Computed values

Formula & Symmetry & Functional & Plasmonic quality −ε1/ε2 at 300 nm & Reflectance at 300 nm [%] & Transmittance of daylight through a film 10 nm thick [%] & Contrast of the reflectance between polarisations at 300 nm [points] \\
\hline
SnSbTe & P-3m1, No. 164 & DFT (r2SCAN) & 0.42 & 50 & 18 & 5 \\